Simulation summary

[r2SCAN+rVV10 with HSE06 band edges] MgCdGe2As4 in I-4, As-site O, in the growth regime where the defect forms most readily: E_f(q = +1, E_F = E_VBM) = 2.92 eV, E_f(q = 0, E_F = E_VBM) = 3.20 eV, E_f(q = -1, E_F = E_VBM) = 3.74 eV
[r2SCAN with HSE06 band edges] α-quartz SiO2 in P3221, C on Si's site, in the growth that favours it most: E_f(q = +1, E_F = E_VBM) = 0.15 eV, E_f(q = 0, E_F = E_VBM) = 2.17 eV, E_f(q = -1, E_F = E_VBM) = 9.87 eV, E_f(q = -2, E_F = E_VBM) = 16.65 eV
[r2SCAN with HSE06 band edges] Cu2CdSiTeSe3 in Cm, Cu vacancy, in the growth regime where the defect forms most readily: E_f(q = 0, E_F = E_VBM) = 0.74 eV, E_f(q = -1, E_F = E_VBM) = 0.80 eV
[r2SCAN with HSE06 band edges] MgTa2O6 in P42/mnm, Mg vacancy, in the growth that favours it most: E_f(q = +4, E_F = E_VBM) = 2.18 eV, E_f(q = +3, E_F = E_VBM) = 1.72 eV, E_f(q = +1, E_F = E_VBM) = 3.23 eV, E_f(q = -2, E_F = E_VBM) = 5.53 eV
[r2SCAN+rVV10 with HSE06 band edges] cesium sodium telluride CsNaTe in P4/nmm, Cs vacancy, in the growth regime where the defect forms most readily (remark: further charges may be stable): E_f(q = 0, E_F = E_VBM) = 1.07 eV, E_f(q = -1, E_F = E_VBM) = 1.62 eV
[r2SCAN with HSE06 band edges] Zn8TeSe7 in F-43m, Se vacancy, at (0.5, 0.25, 0.25), Wyckoff 24g, synthesis conditions most conducive to this defect (remark: further charges may be stable): E_f(q = +2, E_F = E_VBM) = -0.25 eV, E_f(q = +1, E_F = E_VBM) = 1.29 eV, E_f(q = 0, E_F = E_VBM) = 1.92 eV
[r2SCAN with HSE06 band edges] Li2Pt(IO3)6 in P3, Pt vacancy, host decomposition products as atomic reservoirs: E_f(q = +3, E_F = E_VBM) = 1.25 eV, E_f(q = +2, E_F = E_VBM) = 1.91 eV, E_f(q = +1, E_F = E_VBM) = 2.87 eV, E_f(q = 0, E_F = E_VBM) = 3.17 eV, E_f(q = -1, E_F = E_VBM) = 4.57 eV
[r2SCAN with HSE06 band edges] TbErAg2Se4 in Cmm2, Er vacancy, in the growth that favours it most (remark: further charges may be stable): E_f(q = -2, E_F = E_VBM) = 2.73 eV, E_f(q = -3, E_F = E_VBM) = 2.90 eV
[r2SCAN+rVV10 with HSE06 band edges] magnesium mercury sulfide MgHg2S3 in Cmc2_1, H at an interstitial site, in the growth regime where the defect forms most readily: E_f(q = +1, E_F = E_VBM) = -0.13 eV, E_f(q = 0, E_F = E_VBM) = 1.61 eV, E_f(q = -1, E_F = E_VBM) = 3.93 eV
[r2SCAN with HSE06 band edges] AgCuCdSiS4 in I-4, Cd-site In, in the growth regime where the defect forms most readily: E_f(q = +1, E_F = E_VBM) = -0.49 eV, E_f(q = -1, E_F = E_VBM) = 2.82 eV
[r2SCAN+rVV10 with HSE06 band edges] dysprosium aluminum chloride DyAl3Cl12 in P3_112, Cl vacancy, 6c site (0.01, 0.18, 0.51), most favorable growth conditions for this defect: E_f(q = +1, E_F = E_VBM) = -1.90 eV, E_f(q = 0, E_F = E_VBM) = 1.70 eV, E_f(q = -1, E_F = E_VBM) = 5.54 eV
[r2SCAN with HSE06 band edges] indium titanium oxide In2Ti2O7 in C2/m, Ti-site Al, in the growth regime where the defect forms most readily: E_f(q = -1, E_F = E_VBM) = 2.95 eV
[r2SCAN with HSE06 band edges] alpha-BaCu2Se2, Se vacancy, 4c site (0.34, 0.25, 0.46), most favorable growth conditions for this defect: E_f(q = +2, E_F = E_VBM) = 1.92 eV, E_f(q = +1, E_F = E_VBM) = 2.70 eV, E_f(q = 0, E_F = E_VBM) = 2.62 eV, E_f(q = -1, E_F = E_VBM) = 4.02 eV, E_f(q = -2, E_F = E_VBM) = 5.68 eV
[r2SCAN with HSE06 band edges] BaGaSnH in P3m1, Sn on Ga's site, in equilibrium with the phases into which the crystal would decompose (remark: further charges may be stable): E_f(q = +1, E_F = E_VBM) = 0.46 eV, E_f(q = -1, E_F = E_VBM) = 1.94 eV
[r2SCAN with HSE06 band edges] tetragonal SrHfO3 in I4/mcm, F on O's site, site 8h at 0.2 0.7 0, in the growth that favours it most (remark: further charges may be stable; The perfect crystal gains by a distortion that a defect or a carrier set off in another calculation, so it is probably unstable at 0 K, and these numbers are for the undistorted form): E_f(q = +1, E_F = E_VBM) = -3.97 eV, E_f(q = -1, E_F = E_VBM) = 7.43 eV
[r2SCAN with HSE06 band edges] calcium aluminum oxide CaAl2O4 in P2_1/c, Ca-site La, lattice site 4e (0.0, 0.21, 0.13), growth environment where the defect forms most readily (remark: further charges may be stable): E_f(q = +1, E_F = E_VBM) = -4.29 eV
[r2SCAN+rVV10 with HSE06 band edges] InBr3 in R-3, Zr on In's site, in the growth that favours it most: E_f(q = +1, E_F = E_VBM) = -2.29 eV, E_f(q = 0, E_F = E_VBM) = 0.67 eV, E_f(q = -1, E_F = E_VBM) = 4.17 eV, E_f(q = -2, E_F = E_VBM) = 8.13 eV, E_f(q = -3, E_F = E_VBM) = 12.19 eV
[r2SCAN with HSE06 band edges] Ca11Al14O32 in C2, interstitial Al, in the growth that favours it most (remark: further charges may be stable): E_f(q = +1, E_F = E_VBM) = -2.95 eV
[r2SCAN with HSE06 band edges] corundum-type Ga2O3, Ga vacancy, in the growth regime where the defect forms most readily: E_f(q = +3, E_F = E_VBM) = 2.60 eV, E_f(q = +2, E_F = E_VBM) = 3.04 eV, E_f(q = +1, E_F = E_VBM) = 4.35 eV, E_f(q = -2, E_F = E_VBM) = 9.24 eV, E_f(q = -3, E_F = E_VBM) = 11.65 eV
[r2SCAN with HSE06 band edges] Sr3(BO3)P in P6_3/mmc, P-site S, in the growth regime where the defect forms most readily (remark: further charges may be stable): E_f(q = +1, E_F = E_VBM) = -1.14 eV
[r2SCAN with HSE06 band edges] FeSbSe in P21/c, Cl on Se's site, in the growth that favours it most: E_f(q = +1, E_F = E_VBM) = 0.68 eV, E_f(q = 0, E_F = E_VBM) = 1.26 eV, E_f(q = -1, E_F = E_VBM) = 2.54 eV
[r2SCAN+rVV10 with HSE06 band edges] tantalum palladium sulfide Ta2PdS6 in C2/m, Pd-site Pr, in the growth regime where the defect forms most readily: E_f(q = +1, E_F = E_VBM) = 2.62 eV, E_f(q = 0, E_F = E_VBM) = 2.91 eV
[r2SCAN with HSE06 band edges] δ′-SrSiO3, Si interstitial, in the growth regime where the defect forms most readily: E_f(q = +4, E_F = E_VBM) = -9.17 eV, E_f(q = +3, E_F = E_VBM) = -5.65 eV, E_f(q = +2, E_F = E_VBM) = -3.42 eV, E_f(q = +1, E_F = E_VBM) = 0.89 eV, E_f(q = 0, E_F = E_VBM) = 5.33 eV, E_f(q = -1, E_F = E_VBM) = 10.13 eV
[r2SCAN with HSE06 band edges] ilmenite-type ZnSnO3, O interstitial, in the growth regime where the defect forms most readily: E_f(q = +1, E_F = E_VBM) = 2.14 eV, E_f(q = 0, E_F = E_VBM) = 3.36 eV, E_f(q = -1, E_F = E_VBM) = 6.59 eV, E_f(q = -2, E_F = E_VBM) = 9.18 eV